Crystal & Symmetry & Functional & Result \\
\hline
Na$_{3}$GaP$_{2}$O$_{8}$ & C2/m, #12 & HSE06+BSE & E$_{b}$^exc of the direct-exciton ground state 0.938 eV; refractive index n at 589 nm with electron-hole interaction 1.698 \\
La$_{3}$YMg & C2/m, #12 & DFT (r2SCAN) & m(Y) 0.13 μB \\
BaCu & P6$_{3}$/mmc, #194 & DFT (r2SCAN) & total magnetic moment per atom 0.0 Bohr magnetons per atom \\
V6AlP & Pm-3 & DFT (r2SCAN) & 3d-projected local density of states at the Fermi level per eV per vanadium atom 1.28; 3p-projected local density of states at the Fermi level per eV per aluminum atom 0.37; 3p-projected local density of states at the Fermi level per eV per phosphorus atom 0.090 \\